With r2SCAN meta-GGA, we obtain for BaIn2HfF8 in P2/m a volume of the unit cell of 226.1 Å³ and a number of formula units Z of 1. With MACE-MPA-0 (machine-learned potential), we obtain for TiCuAl in P4/nmm a volume of the unit cell (6 atoms) of 87.81 Å³. Calculations on CaHf2S4 in C2/m with r2SCAN meta-GGA yield a volume of the unit cell (Z = 2) of 307.2 Å³ and a volume per atom of 21.94 Å³. With r²SCAN+U, we obtain for Bi2CoTiO6 in R3 a volume of the unit cell (hexagonal axes, Z = 3) of 381.3 Å³.